{"formula": "CdAt2", "sg": "P42/nmc", "xc": "r2SCAN+rVV10", "total spin moment [μB per formula unit]": 0.00}
{"formula": "Ni5Pd4", "sg": "C2/m", "xc": "r2SCAN", "total spin moment [μB per formula unit]": 5.70}
{"formula": "Li3V2O5", "sg": "No. 12", "xc": "r2SCAN", "total spin moment [μB per formula unit]": 0.00}
{"formula": "Fe4(P4O13)(PO4)(P2O7)", "sg": "No. 2", "xc": "r2SCAN+U", "remark": "the magnetic order is undecided", "total spin moment [μB per formula unit]": 5.00}